formula & method & d$_{min}$ (film–substrate) [Å] \\
\hline
BP (100)/LaOF (001) interface, coincidence cell 2 & r2SCAN+rVV10 & 1.43 \\